At the r2SCAN meta-GGA level, RbK2LuBr6 (space group R3, no. 146) shows a volume of the unit cell (hexagonal axes, 30 atoms) of 1173 Å³ and a volume per atom of 39.11 Å³.